First-principles data

With HSE06 hybrid DFT, we obtain for copper sulphate [C2/c] a calculated smallest direct band-gap energy E_g,dir of 4.27 eV.